First-principles data

* RhCo7 (P-6m2): PBEsol+DMFT electronic heat capacity coefficient γ 106.08 mJ/(mol K²)
* NiRhBO5 (P-1): r2SCAN+U vibrational entropy (50 K) 4.0 J/(mol K), vibrational entropy (100 K) 20.0 J/(mol K), vibrational entropy (200 K) 65.6 J/(mol K), vibrational entropy (298 K) 111.2 J/(mol K), vibrational entropy (600 K) 221.6 J/(mol K), vibrational entropy (1000 K) 315.2 J/(mol K)
* MgGa (Cmcm): DFT (r2SCAN) energy above hull 0.0 meV/atom, cohesive energy 2.45 eV/atom, states at Fermi level 0.29 per eV per atom, unenhanced Sommerfeld coefficient 1.38 mJ/(mol K²), density 3.95 g/cm³
* TiNb2Sn (Ama2): DFT (r2SCAN) energy above hull 37 meV/atom, cohesive energy 5.46 eV/atom, states at Fermi level 1.27 per eV per atom, unenhanced Sommerfeld coefficient 11.96 mJ/(mol K²), density 7.94 g/cm³, formation energy with spin-orbit coupling -0.256 eV/atom
* BaMgCu (I4/mmm): DFT (r2SCAN) energy above hull 84 meV/atom, cohesive energy 2.55 eV/atom, states at Fermi level 0.81 per eV per atom, unenhanced Sommerfeld coefficient 5.70 mJ/(mol K²), density 3.98 g/cm³
* NbS2 (C2/m): PBEsol+DMFT electronic heat capacity coefficient γ 5.433 mJ/(mol K²); vs experiment: NbS2 (phase not stated): Sommerfeld coefficient 10.71 mJ/(mol K²)
* Y8CP3Se4 (R-3m): DFT (r2SCAN) energy above hull 10 meV/atom, cohesive energy 5.68 eV/atom, states at Fermi level 0.31 per eV per atom, unenhanced Sommerfeld coefficient 11.5 mJ/(mol K²), density 5.18 g/cm³
* NiPtSnO6 (P42nm): r2SCAN+U energy above hull 89 meV/atom, states at Fermi level 0.18 per eV per atom, unenhanced Sommerfeld coefficient 3.87 mJ/(mol K²), density 7.83 g/cm³, formation energy with spin-orbit coupling -1.099 eV/atom
* Sr3TiV2O9 (C2): r2SCAN+U isochoric heat capacity (50 K) 46 J/(mol K), isochoric heat capacity (100 K) 130 J/(mol K), isochoric heat capacity (200 K) 242 J/(mol K), isochoric heat capacity (298 K) 297 J/(mol K), isochoric heat capacity (600 K) 351 J/(mol K), isochoric heat capacity (1000 K) 364 J/(mol K)
* Mg2Ni3Ge2 (Pmma): DFT (r2SCAN) energy above hull 36 meV/atom, cohesive energy 3.92 eV/atom, states at Fermi level 0.41 per eV per atom, unenhanced Sommerfeld coefficient 6.72 mJ/(mol K²), density 5.93 g/cm³
* Sr3BiN (P63/mmc): r2SCAN+rVV10 isochoric heat capacity (50 K) 54.0 J/(mol K), isochoric heat capacity (100 K) 85.5 J/(mol K), isochoric heat capacity (200 K) 108.5 J/(mol K), isochoric heat capacity (298 K) 116.0 J/(mol K), isochoric heat capacity (600 K) 122.5 J/(mol K), isochoric heat capacity (1000 K) 124.0 J/(mol K)
* Ru4Rh4Pt (I4/mmm): DFT (r2SCAN) energy above hull 9 meV/atom, cohesive energy 5.86 eV/atom, states at Fermi level 0.93 per eV per atom, unenhanced Sommerfeld coefficient 19.71 mJ/(mol K²), density 13.52 g/cm³, formation energy with spin-orbit coupling -0.013 eV/atom